Pd5As2Se8 in C2/c, temperature: 600, bands: hse06
functional: Boltzmann transport with scattering in proportion to the density of states (r2SCAN's bands fitted to HSE06's, with spin-orbit coupling)
thermopower of the undoped material at 600 K with DOS-proportional scattering: -436 μV K⁻¹